{"formula": "Fe2NiSn3", "sg": "Cmmm", "xc": "HSE06", "remark": "doubtful: the cell isn't fully relaxed", "unit cell volume (12 atoms) [Å³]": 221.8, "volume per atom [Å³]": 18.49}
{"formula": "cubic InY3N4", "sg": "Pm-3m, cubic", "xc": "LDA", "conventional cell volume (Z = 1) [Å³]": 109.4}
{"formula": "orthorhombic IrLa3", "sg": "Pnma, orthorhombic", "xc": "PBEsol", "unit cell volume [Å³]": 473.3, "number of atoms in the cell": 16}
{"formula": "Cs4Rb4ZnHgBi4", "sg": "C2/m", "xc": "PET-MAD-S 1.6 (machine-learned potential)", "cell volume V [Å³]": 1528, "number of formula units Z": 2}
{"formula": "La2PTe", "sg": "R-3m", "xc": "r2SCAN", "volume of the unit cell (hexagonal axes) [Å³]": 370.4, "number of formula units Z": 3}
{"formula": "hexagonal NbSiC2", "sg": "P63mc, hexagonal", "xc": "PBE", "volume of the unit cell [Å³]": 99.31, "number of atoms in the cell": 8, "volume per atom [Å³]": 12.41}
{"formula": "tetragonal Nb5Si3", "sg": "I4/mcm, tetragonal", "xc": "r2SCAN", "cell volume V [Å³]": 514.6, "number of atoms in the cell": 32}
{"formula": "SrLa2InN", "sg": "P4/mmm", "xc": "BLYP", "unit cell volume (Z = 1) [Å³]": 146.9}
{"formula": "monoclinic LaSb3Te6", "sg": "P21/m, monoclinic", "xc": "r²SCAN+rVV10", "unit cell volume (Z = 2) [Å³]": 687.4}
{"formula": "cubic FeV3", "sg": "Pm-3n, cubic", "xc": "PBEsol", "cell volume V [Å³]": 96.52, "number of formula units Z": 2}
{"formula": "cubic PbCsBr3", "xc": "PET-MAD-S 1.6 (machine-learned potential)", "unit-cell volume [Å³]": 209.3, "number of atoms in the cell": 5}
{"formula": "monoclinic Sn2SrCs2Se4", "sg": "C2/m, monoclinic", "xc": "HSE06", "volume of the conventional unit cell (Z = 2) [Å³]": 645.9}